Computed values

* FePtO4 in P2/c: r2SCAN meta-GGA net moment 0.00 μB/formula unit
* Ni₂Au₂Se₅ in P2₁/m, monoclinic: r²SCAN+rVV10 (remark: the magnetic order is undecided) net moment 0.35 μB/formula unit